Simulation summary

Calculations on a-Se0.66Sb0.34 with r2SCAN+rVV10 yield a phonon heat capacity Cv(100 K) in the harmonic approximation of 0.205 J/(g K), a phonon heat capacity Cv(150 K) in the harmonic approximation of 0.234 J/(g K), a phonon heat capacity Cv(200 K) in the harmonic approximation of 0.247 J/(g K), a phonon heat capacity Cv(250 K) in the harmonic approximation of 0.254 J/(g K), a phonon heat capacity Cv(300 K) in the harmonic approximation of 0.257 J/(g K) and a phonon heat capacity Cv(400 K) in the harmonic approximation of 0.261 J/(g K).
Calculations on a-Se0.87Sn0.13 with r2SCAN+rVV10 (remark: a learned potential made the glass) yield a phonon heat capacity Cv(500 K) in the harmonic approximation of 0.292 J/(g K) and a phonon heat capacity Cv(600 K) in the harmonic approximation of 0.293 J/(g K).
With r2SCAN+rVV10, we obtain for a-Si0.61Ti0.18P0.14Zr0.07Ox (remark: a learned potential made the glass) a phonon heat capacity Cv(500 K) in the harmonic approximation of 0.879 J/(g K) and a phonon heat capacity Cv(600 K) in the harmonic approximation of 0.933 J/(g K).
Calculations on amorphous Co0.77Si0.13P0.1 alloy with DFT (r2SCAN) (remark: a learned potential made the glass) yield a phonon heat capacity Cv(100 K) in the harmonic approximation of 0.234 J/(g K), a phonon heat capacity Cv(150 K) in the harmonic approximation of 0.328 J/(g K), a phonon heat capacity Cv(200 K) in the harmonic approximation of 0.380 J/(g K), a phonon heat capacity Cv(250 K) in the harmonic approximation of 0.411 J/(g K), a phonon heat capacity Cv(300 K) in the harmonic approximation of 0.429 J/(g K) and a phonon heat capacity Cv(400 K) in the harmonic approximation of 0.450 J/(g K).
Calculations on amorphous silicon-nitrogen (76 at.% Si and 24 at.% N, mass density 2.615 g cm⁻³) with r2SCAN+rVV10 (remark: a learned potential made the glass) yield a phonon heat capacity Cv(500 K) in the harmonic approximation of 0.871 J/(g K) and a phonon heat capacity Cv(600 K) in the harmonic approximation of 0.908 J/(g K).
With r2SCAN+rVV10, we obtain for a-Zn0.68W0.2In0.12Ox (remark: a learned potential made the glass) a phonon heat capacity Cv(100 K) in the harmonic approximation of 0.199 J/(g K), a phonon heat capacity Cv(150 K) in the harmonic approximation of 0.275 J/(g K), a phonon heat capacity Cv(200 K) in the harmonic approximation of 0.332 J/(g K), a phonon heat capacity Cv(250 K) in the harmonic approximation of 0.373 J/(g K), a phonon heat capacity Cv(300 K) in the harmonic approximation of 0.404 J/(g K) and a phonon heat capacity Cv(400 K) in the harmonic approximation of 0.444 J/(g K).
Calculations on a-SiH (atomic ratio Si:H = 66:34, mass density 2.218 g cm⁻³) with r2SCAN+rVV10 (remark: a learned potential made the glass) yield a phonon heat capacity Cv(500 K) in the harmonic approximation of 1.04 J/(g K) and a phonon heat capacity Cv(600 K) in the harmonic approximation of 1.09 J/(g K).
With r2SCAN+rVV10, we obtain for amorphous Ge50Se24Te17S9 (remark: a learned potential made the glass) a phonon heat capacity Cv(100 K) in the harmonic approximation of 0.219 J/(g K), a phonon heat capacity Cv(150 K) in the harmonic approximation of 0.260 J/(g K), a phonon heat capacity Cv(200 K) in the harmonic approximation of 0.280 J/(g K), a phonon heat capacity Cv(250 K) in the harmonic approximation of 0.291 J/(g K), a phonon heat capacity Cv(300 K) in the harmonic approximation of 0.297 J/(g K) and a phonon heat capacity Cv(400 K) in the harmonic approximation of 0.303 J/(g K).
Calculations on a-Al0.65Hf0.35Ox with r2SCAN+rVV10 (remark: a learned potential made the glass) yield a phonon heat capacity Cv(500 K) in the harmonic approximation of 0.533 J/(g K) and a phonon heat capacity Cv(600 K) in the harmonic approximation of 0.558 J/(g K).
With r2SCAN+rVV10, we obtain for amorphous zirconium germanium tellurium oxide (Te/(Zr+Ge+Te) = 0.18, Ge/(Zr+Ge+Te) = 0.05) (remark: a learned potential made the glass) a phonon heat capacity Cv(100 K) in the harmonic approximation of 0.179 J/(g K), a phonon heat capacity Cv(150 K) in the harmonic approximation of 0.275 J/(g K), a phonon heat capacity Cv(200 K) in the harmonic approximation of 0.348 J/(g K), a phonon heat capacity Cv(250 K) in the harmonic approximation of 0.402 J/(g K), a phonon heat capacity Cv(300 K) in the harmonic approximation of 0.441 J/(g K) and a phonon heat capacity Cv(400 K) in the harmonic approximation of 0.491 J/(g K).
Calculations on a-Te0.77In0.12Ge0.11 with r2SCAN+rVV10 (remark: a learned potential made the glass) yield a phonon heat capacity Cv(100 K) in the harmonic approximation of 0.172 J/(g K), a phonon heat capacity Cv(150 K) in the harmonic approximation of 0.190 J/(g K), a phonon heat capacity Cv(200 K) in the harmonic approximation of 0.197 J/(g K), a phonon heat capacity Cv(250 K) in the harmonic approximation of 0.201 J/(g K), a phonon heat capacity Cv(300 K) in the harmonic approximation of 0.203 J/(g K) and a phonon heat capacity Cv(400 K) in the harmonic approximation of 0.205 J/(g K).
Calculations on a-Se0.31As0.26Ge0.26Ga0.17 with r2SCAN+rVV10 (remark: a learned potential made the glass) yield a phonon heat capacity Cv(100 K) in the harmonic approximation of 0.221 J/(g K), a phonon heat capacity Cv(150 K) in the harmonic approximation of 0.271 J/(g K), a phonon heat capacity Cv(200 K) in the harmonic approximation of 0.295 J/(g K), a phonon heat capacity Cv(250 K) in the harmonic approximation of 0.308 J/(g K), a phonon heat capacity Cv(300 K) in the harmonic approximation of 0.316 J/(g K) and a phonon heat capacity Cv(400 K) in the harmonic approximation of 0.323 J/(g K).
With r2SCAN+rVV10, we obtain for amorphous aluminum silicon yttrium oxynitride (Al0.4Si0.3Y0.3O1.37N0.187) (remark: a learned potential made the glass) a phonon heat capacity Cv(500 K) in the harmonic approximation of 0.759 J/(g K) and a phonon heat capacity Cv(600 K) in the harmonic approximation of 0.797 J/(g K).
With r2SCAN+rVV10, we obtain for amorphous silicon aluminum yttrium boron oxynitride (Si0.54Al0.26Y0.14B0.06O0.795N0.65) (remark: a learned potential made the glass) a phonon heat capacity Cv(100 K) in the harmonic approximation of 0.201 J/(g K), a phonon heat capacity Cv(150 K) in the harmonic approximation of 0.340 J/(g K), a phonon heat capacity Cv(200 K) in the harmonic approximation of 0.462 J/(g K), a phonon heat capacity Cv(250 K) in the harmonic approximation of 0.566 J/(g K), a phonon heat capacity Cv(300 K) in the harmonic approximation of 0.651 J/(g K) and a phonon heat capacity Cv(400 K) in the harmonic approximation of 0.776 J/(g K).
With r2SCAN+rVV10, we obtain for a-Al0.28Si0.27K0.25B0.2Ox (remark: a learned potential made the glass) a phonon heat capacity Cv(100 K) in the harmonic approximation of 0.334 J/(g K), a phonon heat capacity Cv(150 K) in the harmonic approximation of 0.476 J/(g K), a phonon heat capacity Cv(200 K) in the harmonic approximation of 0.593 J/(g K), a phonon heat capacity Cv(250 K) in the harmonic approximation of 0.690 J/(g K), a phonon heat capacity Cv(300 K) in the harmonic approximation of 0.771 J/(g K) and a phonon heat capacity Cv(400 K) in the harmonic approximation of 0.892 J/(g K).
With r2SCAN+rVV10, we obtain for amorphous Ge19As17Se64 (remark: a learned potential made the glass) a phonon heat capacity Cv(500 K) in the harmonic approximation of 0.317 J/(g K) and a phonon heat capacity Cv(600 K) in the harmonic approximation of 0.319 J/(g K).
With r2SCAN+rVV10, we obtain for a-Ta0.61Ti0.28Hf0.11Ox (remark: a learned potential made the glass) a phonon heat capacity Cv(100 K) in the harmonic approximation of 0.140 J/(g K), a phonon heat capacity Cv(150 K) in the harmonic approximation of 0.209 J/(g K), a phonon heat capacity Cv(200 K) in the harmonic approximation of 0.264 J/(g K), a phonon heat capacity Cv(250 K) in the harmonic approximation of 0.305 J/(g K), a phonon heat capacity Cv(300 K) in the harmonic approximation of 0.336 J/(g K) and a phonon heat capacity Cv(400 K) in the harmonic approximation of 0.378 J/(g K).
Calculations on amorphous cobalt-zirconium alloy (90 at.% Co and 10 at.% Zr) with DFT (r2SCAN) (remark: a learned potential made the glass) yield a phonon heat capacity Cv(500 K) in the harmonic approximation of 0.390 J/(g K) and a phonon heat capacity Cv(600 K) in the harmonic approximation of 0.394 J/(g K).
Calculations on amorphous B40Mo31W19Ti10 with DFT (r2SCAN) (remark: a learned potential made the glass) yield a phonon heat capacity Cv(500 K) in the harmonic approximation of 0.307 J/(g K) and a phonon heat capacity Cv(600 K) in the harmonic approximation of 0.316 J/(g K).
With r2SCAN+rVV10, we obtain for a-Ga0.29Ge0.29In0.29Zn0.13Ox (remark: a learned potential made the glass) a phonon heat capacity Cv(100 K) in the harmonic approximation of 0.195 J/(g K), a phonon heat capacity Cv(150 K) in the harmonic approximation of 0.284 J/(g K), a phonon heat capacity Cv(200 K) in the harmonic approximation of 0.352 J/(g K), a phonon heat capacity Cv(250 K) in the harmonic approximation of 0.405 J/(g K), a phonon heat capacity Cv(300 K) in the harmonic approximation of 0.444 J/(g K) and a phonon heat capacity Cv(400 K) in the harmonic approximation of 0.496 J/(g K).
With r2SCAN+rVV10, we obtain for a-Si0.1Al0.07Te0.83Ox (remark: a learned potential made the glass) a phonon heat capacity Cv(500 K) in the harmonic approximation of 0.462 J/(g K) and a phonon heat capacity Cv(600 K) in the harmonic approximation of 0.478 J/(g K).
With r2SCAN+rVV10, we obtain for a-Si0.67P0.23Al0.1Ox (remark: a learned potential made the glass; the cells have voids) a phonon heat capacity Cv(100 K) in the harmonic approximation of 0.266 J/(g K), a phonon heat capacity Cv(150 K) in the harmonic approximation of 0.414 J/(g K), a phonon heat capacity Cv(200 K) in the harmonic approximation of 0.540 J/(g K), a phonon heat capacity Cv(250 K) in the harmonic approximation of 0.645 J/(g K), a phonon heat capacity Cv(300 K) in the harmonic approximation of 0.734 J/(g K) and a phonon heat capacity Cv(400 K) in the harmonic approximation of 0.871 J/(g K).
Calculations on a-Ga0.76Zn0.24Ox with r2SCAN+rVV10 (remark: a learned potential made the glass) yield a phonon heat capacity Cv(100 K) in the harmonic approximation of 0.213 J/(g K), a phonon heat capacity Cv(150 K) in the harmonic approximation of 0.312 J/(g K), a phonon heat capacity Cv(200 K) in the harmonic approximation of 0.389 J/(g K), a phonon heat capacity Cv(250 K) in the harmonic approximation of 0.448 J/(g K), a phonon heat capacity Cv(300 K) in the harmonic approximation of 0.492 J/(g K) and a phonon heat capacity Cv(400 K) in the harmonic approximation of 0.549 J/(g K).
Calculations on a-Sb0.48Te0.35Ge0.17 with r2SCAN+rVV10 (remark: a learned potential made the glass) yield a phonon heat capacity Cv(100 K) in the harmonic approximation of 0.176 J/(g K), a phonon heat capacity Cv(150 K) in the harmonic approximation of 0.196 J/(g K), a phonon heat capacity Cv(200 K) in the harmonic approximation of 0.204 J/(g K), a phonon heat capacity Cv(250 K) in the harmonic approximation of 0.208 J/(g K), a phonon heat capacity Cv(300 K) in the harmonic approximation of 0.211 J/(g K) and a phonon heat capacity Cv(400 K) in the harmonic approximation of 0.213 J/(g K).